DFT-r2SCAN run on AuSr2Ge in #11 finished: elastic stiffness constant C44 = 25.2 GPa, elastic stiffness constant C55 = 18.3 GPa, elastic stiffness constant C66 = 22.6 GPa, elastic stiffness constant C15 = 0.9 GPa, elastic stiffness constant C25 = 0.2 GPa, elastic stiffness constant C35 = -1.7 GPa
DFT-r2SCAN run on BaGeOF4 in Pbcm, at 300 K finished: median velocity of phonons carrying heat along the best-conducting direction = 2.0 km/s, median lifetime of heat-carrying phonons along the direction of highest thermal conductivity = 2.8 ps
r²SCAN+rVV10 run on amorphous Ta75Al25 oxide (remark: a learned potential made the glass) finished: mass density ρ_m = 6.74 g/cc
DFT-r2SCAN run on ReBaN3 in #15 finished: energy above hull (E_hull) = 20 meV/atom, cohesion energy = 5.47 eV/atom, crystallographic density D_x = 6.44 g/cc, spin-orbit-corrected formation energy per atom = -0.662 eV/atom
DFT-r2SCAN run on TiTaCAs in P-3m1 finished: N(E_F) = 0.18 per eV per atom
DFT-r2SCAN run on Co0.746Cu0.254 in Fm-3m, random alloy finished: mean abs. μ_spin in Co spheres = 1.94 Bohr magnetons, mean abs. μ_spin in Cu spheres = 0.05 Bohr magnetons
DFT-r2SCAN run on kesterite ZnAg2GeS4 in #82 finished: compression modulus = 66 GPa
DFT-r2SCAN run on CuAu I, +2% uniaxial strain along [110], other dimensions held finished: lowest q = 0 optical phonon frequency ν_opt (minus sign if imaginary) = 131.2 cm⁻¹
r²SCAN+rVV10 run on TlRbCs2O3 in #12 finished: cesium 5p occupation number per atom = 5.9, occupied Cs 5p band center relative to the valence band maximum = -7.64 eV, rubidium 4p occupation number per atom = 5.9, occupied Rb 4p band center relative to the valence band maximum = -10.15 eV, thallium 6s occupation number per atom = 1.0, occupied Tl 6s band center relative to the valence band maximum = -4.58 eV
RPA+ on HSE06's orbitals run on ZnSe, In migration by the interstitial mechanism, zinc-blende, charge +1 (remark: this method missed its lab check) finished: 3D migration barrier = 0.22 eV
r²SCAN+rVV10 run on RuSi(100) [P2_13] on BeS(100) [F-43m], lattice match 2 finished: interfacial work of separation = 1.91 J m-2, shortest interatomic distance across the interface = 2.25 Å, interface dipole (ID) = 0.600 eV
DFT-r2SCAN run on Al4AuSrGe2 in #166 finished: N(E_F) = 0.16 per eV per atom
DFT-r2SCAN run on Nb19Ge5 in #147, (02-21) surface plane finished: surface energy = 2.26 J m-2
r²SCAN+rVV10 run on Cd3Tl2Sb3 in C2/m finished: occupied Sb 5s band center relative to the valence band maximum = -9.05 eV, antimony 5p occupation number per atom = 4.0, occupied Sb 5p band center relative to the valence band maximum = -2.25 eV
PET-OMat-S (machine-learned potential) run on Co6Al5Ga3 in Pm, Pm order with 75% unlike pairs finished: enthalpy of formation = -0.41 eV/atom
r²SCAN+rVV10 run on BiNbTi2 in #131 finished: computed band gap = 0.00 eV